First-principles data

CuK5As2 (space group R-3m)
functional: PBEsol
unit cell volume (hexagonal axes, 24 atoms): 727.3 Å³
volume per atom: 30.30 Å³

SnTiSr2O6 (space group C2/m)
functional: PBEsol
unit cell volume: 254.6 Å³
number of atoms in the cell: 20
volume per atom: 12.73 Å³

Sc3Pb (space group I4/mmm)
functional: r²SCAN
volume of the conventional unit cell: 189.4 Å³
number of atoms in the cell: 8
volume per atom: 23.67 Å³

MgO (space group P3m1)
functional: r²SCAN
unit-cell volume (Z = 6): 142.2 Å³

Ru5Ni15Ti3P6 (space group Cm)
functional: PBEsol
unit cell volume (58 atoms): 687.9 Å³
volume per atom: 11.86 Å³

ZrHfGe2O8 (space group Pm)
functional: PBEsol
conventional cell volume (12 atoms): 135.2 Å³

TmTaC2 (space group R-3m)
functional: r²SCAN
unit cell volume (hexagonal axes, 12 atoms): 152.6 Å³

Hg2SSe (space group P-4m2)
functional: PBEsol
unit cell volume: 108.2 Å³
number of formula units Z: 1

Y2Ga3 (space group Cmcm)
functional: r²SCAN
volume of the unit cell: 442.2 Å³
number of formula units Z: 4

Cd2BaCs2S4 (space group C2/m)
functional: PET-OMAD-S (machine-learned potential)
cell volume V (18 atoms): 558.7 Å³

CdAg2SiTe3Se (space group Cm)
functional: HSE06
unit cell volume: 482.9 Å³
number of formula units Z: 2

Ge7C (space group Pmm2)
functional: r²SCAN
unit cell volume (Z = 1): 158.1 Å³

HfPbO2S (space group P4/mmm)
functional: PBE
conventional cell volume (5 atoms): 88.56 Å³

InPtZr (space group F-43m)
functional: r²SCAN
cell volume (Z = 4): 263.5 Å³

InNb(PO4)2(SO4) (space group Cc)
functional: r²SCAN
conventional cell volume (Z = 4): 999.6 Å³

ZrSiC2 (space group P63mc)
functional: PBEsol
unit-cell volume (Z = 2): 105.1 Å³
volume per atom: 13.13 Å³